Calculated properties

o-hafnium dioxide (No. 29), -4.5% uniaxial strain along [001] | r²SCAN | maximum distance from O to its first-shell neighbors: 2.204 Å | mean ε$_{trans}$: 0.966 %
monoclinic Sr$_{2}$TeSeV$_{4}$O$_{16}$ (No. 12), +1% uniaxial strain along [100] | r²SCAN | maximum distance from O to its first-shell neighbors: 1.764 Å | mean ε$_{trans}$: -0.113 %